formula, symmetry, functional, result
Y3Ge5, Fdd2, DFT (r2SCAN), states at the Fermi level 0.35 per eV per atom
ZrIr2, I4_1/amd, DFT (r2SCAN), mean interband ε2 from 800 to 2500 nm 31